Simulation summary

Formula  Space group  Method  Result
BiLuO3  Pnma  r²SCAN  per-atom electron population of the occupied Bi(6p) states 1.3; Bi 6p-band center vs. VBM (occupied states) -3.75 eV; per-atom electron population of the occupied O(2p) states 5.0; O 2p-band center vs. VBM (occupied states) -2.56 eV
InLi2SbI6  R-3  r2SCAN+rVV10  ΔH_f -0.77 eV/atom